1. LaAgIn [P-6m2]: r2SCAN DOS spin polarization at EF 30 %
2. O₂PtF₆ [No. 148]: r²SCAN+rVV10 DOS spin polarization at EF -100 %
3. CuCeLiCl₆ [No. 2]: r2SCAN DOS spin polarization at EF 100 %